First-principles data

* triclinic C$_{7}$H$_{13}$InO$_{2}$ (P-1): r2SCAN+rVV10 E above hull 166 meV atom⁻¹, cohesive energy (E$_{coh}$) 4.31 eV per atom, crystal density 1.89 g/cm^3
* cubic ScFe$_{4}$Sb$_{12}$ (Im-3): r2SCAN meta-GGA mean Bader charge on scandium atoms 1.51 e, mean Bader charge on iron atoms -0.02 e, mean Bader charge on antimony atoms -0.12 e
* amorphous Si$_{0.4}$Hf$_{0.31}$Zr$_{0.29}$O$_{2}$: r2SCAN meta-GGA (remark: a learned potential made the glass) DC dielectric constant 11.443
* KLiHg2F8 (P-1): r2SCAN meta-GGA V/N 15.0 Å^3/atom
* tetragonal Cr$_{3}$Ru (P4/mmm): r2SCAN meta-GGA d ln μ/d ln V of the magnetic moment μ 3.17, bulk modulus of elasticity 115 GPa
* monoclinic Na$_{2}$V(CO$_{3}$)(PO$_{4}$) (P2$_{1}$): r2SCAN+U avg. spin mag. moment per V (own + induced) 2 Bohr magnetons
* monoclinic AgBiF$_{5}$ (C2/c): r2SCAN meta-GGA total magnetic moment per atom 0.00 μ_B/atom
* tetragonal Pt$_{7}$GaGe$_{2}$ (I4/mmm): r2SCAN meta-GGA mean Bader atomic volume of platinum 18.1 Å3, mean Bader atomic volume of gallium 10.5 Å3, mean Bader atomic volume of germanium 10.8 Å3
* hexagonal Sr$_{3}$BiN (P6$_{3}$/mmc), temperature: 600, bands: hse06, carriers: holes, doping: 19: AMSET without the carriers' screening of phonons (r2SCAN's bands fitted to HSE06's, with spin-orbit coupling) p-type Seebeck coefficient S (10¹⁹ cm⁻³, 600 K, AMSET) 244 μV K⁻¹, (S²σ)_max for hole doping (AMSET, T = 600 K) 5.2 μW/(cm K²), AMSET best-axis power factor S²σ at optimal hole doping at 600 K 5.2 μW/(cm K²), ratio of the maximum p-type power factor along the best axis to the worst-axis power factor at the same carrier concentration (AMSET, 600 K) 1.0, peak p-type ZT at 600 K with an assumed lattice thermal conductivity 0.25
* tetragonal ScHfCu$_{4}$ (P4/mmm): r2SCAN meta-GGA shortest Cu–Cu bond length 2.63 Å, Hf–Cu nearest-neighbor distance 2.70 Å, Sc–Cu nearest-neighbor distance 2.70 Å
* monolayer PtSe2 on NbS2: r2SCAN+rVV10 with HSE06 band edges (remark: this method failed a lab check: a barrier's change between two contacts, against spectra) Schottky barrier Φ$_{n}$ 1.575 eV, Schottky barrier Φ$_{p}$ 0.167 eV
* Ag2HgGeTe2S2 (C2), Ag vacancy, in the growth that favours it most: r2SCAN+rVV10 with HSE06 band edges ΔE$_{f}$(q = 0) with the Fermi energy at the VBM 0.67 eV, ΔE$_{f}$(q = -1) with the Fermi energy at the VBM 0.71 eV
* monoclinic CsSr(N$_{3}$)$_{3}$ (C2/c): r2SCAN meta-GGA vibrational free energy at 50 K 98 meV atom⁻¹, vibrational free energy at 100 K 95 meV atom⁻¹, vibrational free energy at 200 K 80 meV atom⁻¹, vibrational free energy at 298 K 57 meV atom⁻¹, vibrational free energy at 600 K -44 meV atom⁻¹, vibrational free energy at 1000 K -229 meV atom⁻¹
* trigonal Y$_{3}$AuZn$_{2}$ (P-3m1): MACE-MPA-0 (machine-learned potential) formation enthalpy -0.53 eV per atom
* AgAlSe2 (P-4m2), Cd substituting for Ag, 1 in 8: SevenNet-0 (machine-learned potential) ΔE$_{sub}$ -0.61 eV
* rhombohedral Li$_{12}$Ge$_{2}$S$_{5}$ (R-3m): HSE06 with spin-orbit coupling energy gap E$_{g}$ from the HSE06 hybrid functional with spin–orbit interaction 1.32 eV, VB-edge spin splitting Δ$_{v}$ from HSE06 0.000 meV, HSE06 linear spin-splitting constant α$_{VBM}$ 0.00 eV Å, relative weight of the Rashba component in the HSE06 valence-band-edge spin texture 0.00 %, HSE06 spin splitting at the conduction band minimum 0.000 meV, HSE06 linear spin-splitting constant α$_{CBM}$ 0.00 eV Å
* trigonal CsHgPaCl$_{6}$ (P-31c): r2SCAN+rVV10 E above hull 99 meV atom⁻¹, cohesive energy (E$_{coh}$) 3.77 eV per atom, crystal density 4.02 g/cm^3, ΔE$_{f}$ with SOC -1.962 eV per atom
* monoclinic FeGe: PBEsol+DMFT at 600 K with a fixed double counting smaller of the magnetic-ion shares of the valence and conduction band edge states in DMFT, taken as 0 when no gap exists or a wide band sets it 0.00 %
* cubic Al(100) grown on cubic GaSb(100), coincidence cell 2: r2SCAN+rVV10 shortest nearest-neighbor distance across the interface 2.72 Å, interface dipole Δ -0.711 eV
* tetragonal Pb$_{4}$SnS$_{5}$ (I4/m), (100) slab, 4.6 Å slab: HISS+SOC conduction band minimum below the vacuum level 4.05 eV
* cubic ZrRhCu$_{4}$ (F-43m): r2SCAN meta-GGA shortest Cu–Cu bond length 2.40 Å, Rh–Cu nearest-neighbor distance 2.83 Å, Zr–Cu nearest-neighbor distance 2.83 Å
* monoclinic GaTaO$_{4}$ (C2/m): SevenNet-0+D3(BJ) (machine-learned potential) Hill shear modulus 59.29 GPa, E$_{Hill}$ 159.6 GPa, frequency of the highest optical mode at Γ in the computed cell 907.3 cm^-1, Poisson's ratio (Voigt–Reuss–Hill average) 0.346, longitudinal acoustic velocity (polycrystalline average) 6.060 km s⁻¹, speed of sound (shear waves, polycrystal) 2.940 km s⁻¹
* Cs2RbLaCl6 (C2/m): r2SCAN+rVV10 main component V$_{zz}$ of the EFG tensor at Cs -4.38 ×10²¹ V/m², Cs quadrupolar asymmetry parameter η$_{Q}$ 0.66, absolute value of eQV_zz/h at the cesium nucleus 0.363 MHz, highest Cs NQR frequency 0.074 MHz, main component V$_{zz}$ of the EFG tensor at Rb -3.08 ×10²¹ V/m², Rb quadrupolar asymmetry parameter η$_{Q}$ 0.47
* orthorhombic TaW$_{2}$MnB$_{4}$ (Pmm2): r2SCAN meta-GGA Ta 5d contribution to N(E$_{F}$) in states per eV per Ta atom 0.38, W 5d contribution to N(E$_{F}$) in states per eV per W atom 0.49, Mn 3d contribution to N(E$_{F}$) in states per eV per Mn atom 0.58, B 2p contribution to N(E$_{F}$) in states per eV per B atom 0.069
* tetragonal RbMnSb (P4/nmm): r2SCAN+rVV10 (remark: without LO-TO splitting) ω$_{max}$(Γ) 194 cm^-1
* MoFeIr2 (I4/mmm): r2SCAN meta-GGA unscreened Drude plasma energy 6.04 eV, lowest principal unscreened plasma frequency 5.88 eV, solar absorptance of an opaque sample 37 %, fraction of daylight transmitted by a 10-nm-thick film 11 %, bandwidth of hyperbolic dispersion 0.00 eV, absorptive part ε$_{2}$ of the interband dielectric function averaged from 800 to 2500 nm 35
* orthorhombic Ir$_{6}$Zn$_{5}$Si (Immm): r2SCAN meta-GGA mean Bader atomic volume of iridium 17.5 Å3, mean Bader atomic volume of zinc 9.5 Å3, mean Bader atomic volume of silicon 8.0 Å3
* trigonal SnS$_{2}$(0001) grown on orthorhombic RuSb$_{2}$(110): r2SCAN+rVV10 ideal work of separation 0.35 J/m2, shortest nearest-neighbor distance across the interface 2.92 Å, interface dipole Δ 0.98 eV
* WRu2Zn (Fm-3m): HSE06 hybrid DFT V/N 13.9 Å^3/atom
* tetragonal CuIn$_{3}$Sb$_{2}$Te$_{2}$ (P-4m2): r2SCAN+SOC (remark: doubtful: it includes the strain energy of another functional's geometry) formation enthalpy -0.29 eV per atom
* Mg2TiFeRh4 (P4/mmm): r2SCAN meta-GGA main component V$_{zz}$ of the EFG tensor at Rh -2.90 ×10²¹ V/m², Rh quadrupolar asymmetry parameter η$_{Q}$ 0.85
* cubic CaCu$_{4}$In (F-43m), uniaxially strained by +1.5% along [001], zero transverse strain: PET-OMat-S (machine-learned potential) softest optical mode frequency at q = 0 (negative if unstable) 94.41 cm^-1